DFT results

Ge3Si3N8 [P-6] was studied in PET-MAD-S 1.6+D3(BJ) (machine-learned potential), where its cell volume equals 156.9 Å³ and its number of formula units Z equals 1.

Mg2GeS4 [Fd-3m, No. 227] was studied in HSE06, where its unit cell volume equals 1087 Å³, its number of atoms in the cell equals 56 and its volume per atom equals 19.41 Å³.